Simulation summary

crystal	symmetry	case	theory	result
Ca3Ag2Cu	Cmmm	-	PET-MAD-S 1.6 (machine-learned potential)	softest optical mode frequency at q = 0 (negative if unstable) 27.70 cm^-1
CdHg4Se4Te	Cm	-	Stillinger-Weber (force field)	softest optical mode frequency at q = 0 (negative if unstable) 44.92 cm^-1
TaPtGe	P21/m	on the lattice of VPtGe	DFT-r2SCAN	softest optical mode frequency at q = 0 (negative if unstable) 89.93 cm^-1
SiP	R-3m	at p = 4.5 GPa	optPBE-vdW	softest optical mode frequency at q = 0 (negative if unstable) 109.2 cm^-1
SrPdAuSi2	I-4m2	-	vdW-DF2	softest optical mode frequency at q = 0 (negative if unstable) 43.13 cm^-1
Sn2Pb3Si3	Cmm2	(001) biaxial strain, ε = +1%	PET-MAD-S 1.6 (machine-learned potential)	softest optical mode frequency at q = 0 (negative if unstable) 25.51 cm^-1
SrCd6Zn4	P-6m2	-	DFT-PBEsol	softest optical mode frequency at q = 0 (negative if unstable) 32.48 cm^-1
LuSc2Ga2N5	R-3m	-	PET-OMAD-S (machine-learned potential)	softest optical mode frequency at q = 0 (negative if unstable) 66.26 cm^-1; mean phonon thermal conductivity κph at a temperature of 300 K 5.705 W m⁻¹ K⁻¹; lattice thermal conductivity κ⊥ (normal to c) at 300 K 6.850 W m⁻¹ K⁻¹; phonon thermal conductivity along the c-axis at 300 K 3.413 W m⁻¹ K⁻¹; direction-averaged lattice contribution to the thermal conductivity at 300 K with every element isotopically pure 5.728 W m⁻¹ K⁻¹